DFT results

When Ca2VO3 [P-3m1] is calculated with r2SCAN+U, the calculated least direct gap is 2.35 eV.

We ran GW (G0W0@r2SCAN) on Ca6ZrS8 [Fm-3m] and found that its calculated least direct gap is 3.87 eV, its quasiparticle weight at valence top is 0.77, its quasiparticle weight at conduction bottom is 0.78, its calculated band gap with spin-orbit coupling is 3.80 eV and its calculated least direct gap with spin-orbit coupling is 3.82 eV.